Computed values

With DFT (r2SCAN), we obtain for Bi4PtRh3 in P2/m, monoclinic a real permittivity ε′ at 633 nm of -8.5 and an imaginary part of the dielectric function at 633 nm of 15.
With r2SCAN+rVV10, we obtain for C2La4Se in R-3m, rhombohedral a real permittivity ε′ at 633 nm of 7.7 and an imaginary part of the dielectric function at 633 nm of 13.
Calculations on AuIr2Y5 in I4/mcm, tetragonal with DFT (r2SCAN) yield a real permittivity ε′ at 633 nm of -3.1 and an imaginary part of the dielectric function at 633 nm of 19.
Calculations on GaMgRhZr in F-43m, cubic with DFT (r2SCAN) yield a real permittivity ε′ at 633 nm of 2.0 and an imaginary part of the dielectric function at 633 nm of 16.